Calculated properties

* tetragonal ordered Mg0.6Hg0.4Se (I-4m2, tetragonal): ensemble Monte Carlo (on r2SCAN's valleys corrected by HSE06) electron v_avg from x = 0 to 50 nm under an applied field of 100 kV/cm 2.42 10⁷ cm/s, electron drift velocity v_d at E = 100 kV/cm 1.18 10⁷ cm/s